Simulation summary

TaMnPt$_{2}$ intermetallic (space group I4/mmm), (101) facet by r2SCAN => work function 4.3 eV
Hf2InC MAX phase (space group P63/mmc), (10-10) surface, ending in In (out of Hf2In) over 2 Hf (out of Hf2In) and 2 C by r2SCAN => work function 3.9 eV
YPd$_{2}$Al intermetallic (space group P6$_{3}$/mmc), (10-11) facet, top layer Y, then Pd by r2SCAN => work function 3.1 eV
manganese ruthenium nitride (Mn$_{2}$Ru$_{4}$N) (space group P-3m1), (0001) facet by r2SCAN => work function 5.7 eV
C14 MgCo$_{2}$(10-11) surface (space group P6$_{3}$/mmc), top layer half a plane of Co, then MgCo by r2SCAN => work function 3.7 eV
vanadium nickel silicide (VNiSi) (space group Pnma), (100) facet, film thickness 14.8 Å by rev-vdW-DF2 => work function 5.0 eV
ThSn2 (space group Cmcm), (021) surface by r²SCAN+rVV10 => work function 4.4 eV
Ba2TaO4 (space group I4/mmm), (103) surface, ending in half a plane of O over O and Ba by r2SCAN => work function 2.9 eV
Ti$_{3}$MnCo$_{4}$ intermetallic (space group R-3m), (11-20) facet by r2SCAN => work function 4.4 eV
CrCoAl$_{2}$ intermetallic (space group P4/mmm), (102) facet by PBEsol => work function 4.6 eV
Y5Al2Sb (space group I4/mcm), (001) surface, ending in Sb over 2 Y by r2SCAN => work function 4.1 eV
Ti$_{2}$Ga$_{5}$ intermetallic (space group P4/mbm), (100) facet, film thickness 18.1 Å by r2SCAN => work function 3.9 eV
1T-TiS$_{2}$(0001) surface by rev-vdW-DF2 => work function 6.0 eV
TaW$_{3}$ intermetallic (space group Immm), (101) facet, top layer half a plane of W, then W and Ta by r2SCAN => work function 4.0 eV
Ti$_{2}$MnCo intermetallic (space group Fm-3m), (110) facet by r2SCAN => work function 4.5 eV
lead tantalum sulfide (PbTaS$_{2}$) (space group P6$_{3}$/mmc), (10-10) facet, top layer half a plane of Pb$_{2}$S$_{4}$, then Ta by r2SCAN => work function 4.5 eV
Co$_{4}$Cu intermetallic, film with its surfaces parallel to the (110) planes, ~12 Å slab cut parallel to the {210} planes of the cubic parent structure by PBEsol => work function 4.5 eV
Ba$_{8}$NiPdAu$_{2}$ intermetallic (space group P2/m), (001) facet, top layer half a plane of Ba, then 2 Au by r2SCAN => work function 2.5 eV
V$_{2}$GeN(10-10) surface (space group P6$_{3}$/mmc) by r2SCAN => work function 3.7 eV
V$_{2}$Sn intermetallic (space group I4/mmm), (110) facet, film thickness 11.4 Å by LDA => work function 4.5 eV
V$_{3}$Mn$_{2}$Ru intermetallic (space group P4/mmm), (001) facet, top layer half a plane of Ru, then V by r2SCAN => work function 3.7 eV
strontium niobium oxide (SrNb$_{4}$O$_{6}$) (space group P4/mmm), (101) facet, top layer NbO (out of NbO$_{2}$), then Nb (out of SrNb), NbO$_{2}$ and SrNb by r2SCAN => work function 2.9 eV
ScAgCuIn (space group F-43m), (110) surface, 6.9 Å film by r²SCAN+D3(BJ) => work function 4.2 eV
Y3AuAl3Ge2 (space group P-62m), (10-10) surface, 18.1 Å film by BEEF-vdW => work function 3.2 eV